Computed values

Task: estimate the HSE06 result for CoPt3O6 [Cmmm] (at 2 GPa) (remark: not the ground state).
Answer: lowest zone-centre optic mode frequency (negative when imaginary) 107.9 cm⁻¹

Q: What does PBEsol give for ordered Ba$_{2}$ZnAs$_{1.5}$P$_{0.5}$ [Cm, No. 8]?
A: The lowest zone-centre optic mode frequency (negative when imaginary) is 64.21 cm⁻¹.

Task: estimate the PBEsol result for Pt3Pd3Ag3In2Ga [Cmm2].
Answer: lowest zone-centre optic mode frequency (negative when imaginary) 72.07 cm⁻¹

Q: What does r2SCAN give for Sc$_{2}$CH$_{2}$ [P$\bar{3}$m1, No. 164]?
A: The lowest zone-centre optic mode frequency (negative when imaginary) is 215.1 cm⁻¹.